Cd3SeTe2 (P3m1) was studied in DFT-LDA, where its unit cell volume equals 186.8 Å³ and its number of formula units Z equals 1.

Rh2CuGe (Fm-3m) was studied in mBEEF, where its unit cell volume equals 205.2 Å³ and its number of formula units Z equals 4.

chalcopyrite lithium gallium selenide was studied in HSEsol, where its volume of the unit cell (Z = 4) equals 364.2 Å³ and its volume per atom equals 22.76 Å³.

Within MACE-MPA-0 (machine-learned potential), LaZnAsN (R3m) (remark: doubtful: it relaxed to a cell whose proportions differ from the given one's by over 8%) is found to have a unit cell volume (hexagonal axes, Z = 3) of 256.3 Å³.

Within r2SCAN meta-GGA, La2HfN3 (C2/m) is found to have a unit cell volume (24 atoms) of 375.1 Å³.

TiAg2Al (Fm-3m) was studied in AM05, where its conventional cell volume (16 atoms) equals 257.4 Å³.

Within SevenNet-0 (machine-learned potential), Ta2WIr (Fm-3m) is found to have a cell volume V of 268.0 Å³ and a number of formula units Z of 4.

Within r2SCAN meta-GGA, Ca2Zn3S3Te2 (R3m) is found to have a conventional cell volume (hexagonal axes, Z = 3) of 835.5 Å³.

Hf3GeSi4O16 (P1) was studied in DFT (PBEsol), where its unit cell volume (24 atoms) equals 416.6 Å³.

Within PET-MAD-S 1.6 (machine-learned potential), ZnPt5 (C2/m) is found to have a unit cell volume of 180.9 Å³, a number of formula units Z of 2 and a volume per atom of 15.08 Å³.

Y2ScTiGe2 (Cm) was studied in r2SCAN meta-GGA, where its conventional cell volume (Z = 4) equals 533.3 Å³.

YBiTe3 (Fddd) was studied in HSE06 hybrid DFT, where its unit cell volume equals 2925 Å³ and its number of atoms in the cell equals 80.

Within r2SCAN+rVV10, Li2Pb3ThTe6 (C2/m) is found to have a volume of the conventional unit cell of 768.7 Å³ and a number of atoms in the cell of 24.

Within MACE-MPA-0 (machine-learned potential), TaTi3C2Si2 (Pmm2) is found to have a unit cell volume (8 atoms) of 109.1 Å³.

NiCuZn2 (Fm-3m) was studied in r2SCAN meta-GGA, where its cell volume (Z = 4) equals 191.7 Å³ and its volume per atom equals 11.98 Å³.

ZrTiAs (I4/mmm) was studied in r2SCAN+rVV10, where its cell volume (12 atoms) equals 210.6 Å³.

TlYCl6 (P2_1/c) was studied in r2SCAN+rVV10, where its volume of the conventional unit cell equals 423.5 Å³ and its number of atoms in the cell equals 16.

Y4TiF16 (P-1) was studied in r2SCAN+rVV10, where its cell volume V (Z = 4) equals 1123 Å³.

Within rVV10, PbCdTe2 (P4/mmm) is found to have a cell volume V of 131.8 Å³ and a number of atoms in the cell of 4.

Within r2SCAN meta-GGA, CrNb2O3 (P4/mmm) is found to have a unit cell volume (Z = 1) of 70.38 Å³ and a volume per atom of 11.73 Å³.

Pb4Sn3S6Se (Cm) was studied in SG4, where its conventional cell volume (28 atoms) equals 698.5 Å³.

Within PBEsol+SOC, CuPo (F-43m) is found to have a unit cell volume (8 atoms) of 218.7 Å³.

ZnPb3S4 (R-3m) was studied in r2SCAN meta-GGA, where its conventional cell volume (hexagonal axes, Z = 3) equals 570.5 Å³.

GaAsO4 (I41/amd) was studied in MS0, where its volume of the unit cell (24 atoms) equals 253.1 Å³ and its volume per atom equals 10.55 Å³.

Si6Ge5C (Cm) was studied in GFN1-xTB (tight binding), where its unit-cell volume equals 493.0 Å³, its number of formula units Z equals 2 and its volume per atom equals 20.54 Å³.

Ni4ZnAl3 (P4/mmm) was studied in r2SCAN meta-GGA, where its conventional cell volume (Z = 1) equals 93.52 Å³.

CrVN (P4/nmm) was studied in r2SCAN meta-GGA, where its unit cell volume equals 59.70 Å³ and its number of atoms in the cell equals 6.

Within r2SCAN meta-GGA, SrIrIn4 (Pmma) is found to have a cell volume V of 290.4 Å³ and a number of atoms in the cell of 12.

ZnBeSe2 (I-42d) was studied in HSE06 hybrid DFT, where its unit cell volume equals 317.8 Å³ and its number of formula units Z equals 4.

K2In2IBr5 (P1) was studied in r2SCAN meta-GGA, where its volume of the unit cell equals 378.0 Å³, its number of formula units Z equals 1 and its volume per atom equals 37.80 Å³.

CuAu2TaTe4 (P-42m) was studied in HSE06 hybrid DFT, where its unit cell volume (Z = 1) equals 240.2 Å³ and its volume per atom equals 30.03 Å³.

NaLiSn2Te3 (P6_3mc) was studied in r2SCANh, where its unit cell volume equals 420.8 Å³ and its number of formula units Z equals 2.